{"formula": "MgTiN2", "sg": "Pnma", "xc": "r²SCAN", "maximum phonon wavenumber [cm^-1]": 825, "zone-center wavenumber νLO of the highest longitudinal mode [cm^-1]": 825, "centroid of the phonon DOS [cm^-1]": 427, "Debye temperature θD from the average phonon frequency [K]": 819, "width of the widest forbidden frequency range between phonon bands [cm^-1]": 0, "ZPE [meV atom⁻¹]": 79.4}
{"formula": "2D heterostructure SnS2/TiNBr", "xc": "r²SCAN+rVV10 with HSE06 band edges", "conduction band lineup (SnS2 measured from TiNBr) [eV]": 0.423}
{"formula": "lithium indium diphosphate", "sg": "P21", "xc": "HSE06", "high-frequency dielectric constant": 2.53, "index of refraction": 1.59, "Δn": 0.016, "optical reflectivity at photon energies below Eg": 0.052, "clamped-ion polarisability [Å³ per formula unit]": 11.2}
{"formula": "LiGaSiO4", "sg": "Pna21", "xc": "HSE06", "high-frequency dielectric constant": 2.57, "index of refraction": 1.60, "Δn": 0.024, "optical reflectivity at photon energies below Eg": 0.054, "clamped-ion polarisability [Å³ per formula unit]": 6.81}
{"formula": "Co4PtNi4", "sg": "I4/mmm", "case": "-2.4% uniaxial deformation along [100]", "xc": "GGA-PBEsol", "density of electronic states g(E) within roughly 0.2 eV on either side of the Fermi level [states/eV per atom]": 0.936, "DOS spin polarization near EF [%]": -61.61, "largest local spin magnetic moment μ_spin [Bohr magnetons]": 1.674, "strain energy [meV atom⁻¹]": 6.896, "uniaxial stress σ (positive in tension) [GPa]": -8.478}
{"formula": "zincblende gallium(III) arsenide", "sg": "F-43m", "case": "In_{Ga}-Cu_{Ga}", "xc": "HSE06", "pairing energy (isolated defects minus complex) for Fermi energy at the valence band edge [eV]": 0.04, "pairing energy (isolated defects minus complex) for Fermi energy at mid-gap [eV]": 0.01, "pairing energy (isolated defects minus complex) for Fermi energy at the conduction band edge [eV]": 0.01, "pairing energy (isolated defects minus complex) for neutral pair from neutral constituents [eV]": 0.04}
{"formula": "Mg6AgGa2", "sg": "C2/m", "xc": "r²SCAN", "shear modulus [GPa]": 13.1, "E [GPa]": 36.2, "Poisson's ratio": 0.38, "D_calc [g cm⁻³]": 3.71, "incompressibility K [GPa]": 50.5, "universal anisotropy index (5G_V/GR + KV/KR − 6)": 7.2}
{"formula": "ordered KBa0.5Sr0.5Cl3", "sg": "P21/c", "xc": "r²SCAN+rVV10", "enthalpy of formation [eV per atom]": -2.64}